First-principles data

When Sr3VSb3 (space group Cmce) is calculated with r2SCAN, the volume of the unit cell (Z = 8) is 1994 Å³. When Cu3In2 (space group Fddd) is calculated with SevenNet-l3i5 (machine-learned potential), the volume of the unit cell (40 atoms) is 669.3 Å³ and the volume per atom is 16.73 Å³. When RuNiCu3 (space group I4mm) is calculated with PBE, the volume of the conventional unit cell is 121.8 Å³ and the number of atoms in the cell is 10. We ran MS1 on ZrAl2Ge (space group I4/mmm) and found that its unit cell volume (Z = 2) is 138.2 Å³ and its volume per atom is 17.28 Å³. When Gd2Rh6B (space group P4/mmm) is calculated with r2SCAN, the unit cell volume (Z = 1) is 139.1 Å³. When Ta2W6NbCo (space group Amm2) is calculated with r2SCAN, the unit-cell volume is 320.9 Å³, the number of atoms in the cell is 20 and the volume per atom is 16.04 Å³. When ZrFe2In (space group P4/mmm) is calculated with PBEsol, the unit cell volume is 59.29 Å³ and the number of atoms in the cell is 4. When vysotskite (PdS) (space group P42/m) is calculated with rev-vdW-DF2, the unit-cell volume is 278.4 Å³ and the number of formula units Z is 8. When CsGeBrI2 (space group Pmm2) is calculated with PET-MAD-S 1.6 (machine-learned potential), the unit cell volume is 418.1 Å³, the number of atoms in the cell is 10 and the volume per atom is 41.81 Å³. We ran r2SCAN on EuPtSbO6 (space group P-31c) and found that its unit cell volume (Z = 2) is 238.9 Å³. We ran PET-MAD-S 1.6 (machine-learned potential) on TiTaS2 (space group Imm2) and found that its conventional cell volume is 120.8 Å³, its number of atoms in the cell is 8 and its volume per atom is 15.10 Å³. We ran r²SCAN+rVV10 on PmHg2Te (space group Cmcm) and found that its cell volume V (Z = 4) is 430.9 Å³. When Cs2PdTeO6 (space group P-3m1) is calculated with PBEsol, the unit cell volume is 189.3 Å³ and the number of formula units Z is 1. When Hf4Fe4Ir2Rh2AlIn3 (space group Fmm2) is calculated with PET-OMat-S (machine-learned potential), the volume of the conventional unit cell is 1010 Å³ and the number of atoms in the cell is 64. We ran PBEsol on MgHg2S3 (space group Imm2) and found that its volume of the conventional unit cell is 292.0 Å³, its number of formula units Z is 2 and its volume per atom is 24.33 Å³. We ran MS0 on Co2MgSi (space group Immm) and found that its unit cell volume (Z = 2) is 89.40 Å³. We ran AM05 on Ti2Ni (space group I4/mmm) and found that its conventional cell volume is 84.43 Å³, its number of atoms in the cell is 6 and its volume per atom is 14.07 Å³. When Na2LiSbS4 (space group P-42m) is calculated with HSE06, the unit-cell volume (8 atoms) is 297.5 Å³. When Sc3CoPb3Ge2 (space group P-62m) is calculated with r2SCAN, the volume of the conventional unit cell (Z = 1) is 192.1 Å³. We ran r2SCAN on wurtzite GaAs (space group P63mc) and found that its cell volume (Z = 2) is 91.00 Å³. We ran r²SCAN+SOC on Pd5Se (space group C2/m) and found that its cell volume is 184.7 Å³ and its number of atoms in the cell is 12. When Cd2SSe (space group P3m1) is calculated with PET-MAD-S 1.6 (machine-learned potential), the volume of the unit cell (8 atoms) is 216.2 Å³. We ran r²SCAN0 on B8 BaO and found that its unit cell volume is 81.16 Å³ and its number of formula units Z is 2. When SrPtZn (space group P4/nmm) is calculated with r²SCAN+rVV10, the conventional cell volume (6 atoms) is 134.6 Å³.